First-principles data

LDA gives trigonal S4 Se4 Ta1 V3 in #156 (remark: another spin order may be lower) a magnetic moment per formula unit of 1.93 μB. r²SCAN predicts that tetragonal Au2 Fe1 Ni1 in #123 (remark: another spin order may be lower) has a net magnetic moment of 3.45 μB per formula unit. r²SCAN gives cubic Cu1 Ga1 Sc2 in #225 a magnetic moment per formula unit of 0.00 μB. r²SCAN predicts that hexagonal Be1 Mn1 Nb1 in #189 has a net moment of 1.75 μB per formula unit. r2SCAN+U gives trigonal O6 Pb1 Pu1 Rh1 in #163 a net moment of 0.00 μB per formula unit. r²SCAN gives orthorhombic Cr1 Mn4 Se5 in #20 a net magnetic moment of 0.00 μB per formula unit. PBE predicts that cubic Ga3 Hf5 Ni8 in #221 has a magnetic moment of 0.00 μB per formula unit. r²SCAN gives rhombohedral As1 Au1 F6 in #166 a net magnetic moment per formula unit of 0.00 μB. LDA gives MnNiS2 in P4/mmm (remark: another spin order may be lower) a net moment per formula unit of 3.64 μB. r²SCAN gives cubic Al1 Hf1 Li2 in #216 a net moment of 0.00 μB/formula unit. r2SCAN+U gives monoclinic Ca1 Fe2 Na3 O12 P3 in #12 a magnetic moment of 0.00 μB per formula unit. optB88-vdW gives VMoW2O10 in Cm (remark: another spin order may be lower) a net magnetic moment of 1.61 μB/formula unit. PBE gives orthorhombic As2 K2 Pt1 in #63 a magnetic moment of 0.00 μB per formula unit. PBEsol predicts that tetragonal Co1 Fe5 Rh2 in #139 has a magnetic moment of 17.71 μB per formula unit. r2SCAN+rVV10 predicts that hexagonal Na3Sb in #194 has a net magnetic moment of 0.00 μB/formula unit. r²SCAN gives tetragonal B1 Ta1 in #141 a magnetic moment of 0.00 μB/formula unit. r2SCAN+rVV10 predicts that rhombohedral Ca1 Cs1 O4 P1 in #146 has a total spin moment per formula unit of 0.00 μB. r²SCAN predicts that GaAsO4 in P-421m has a total magnetic moment of 0.00 μB per formula unit. r²SCAN predicts that orthorhombic Cd1 N4 W1 Zn2 in #31 has a net moment of 0.00 μB/formula unit. r2SCAN+rVV10 gives rhombohedral B8 O2 Rb1 Sc4 Ta1 in #166 a magnetic moment per formula unit of 0.00 μB. r²SCAN gives Fe2Co4InGe in R-3m (remark: another spin order may be lower) a net magnetic moment of 11.03 μB/formula unit. r²SCAN predicts that CaMg4Cd2 in P42/mnm has a net magnetic moment of 0.00 μB/formula unit. HSE06 gives hexagonal Au1 Mn4 N2 Ni1 in #187 (remark: other calculations of this phase find no net moment) a magnetic moment of 13.17 μB/formula unit. PBE predicts that orthorhombic Co2 Pd1 Pt1 in #65 has a net moment of 4.52 μB per formula unit.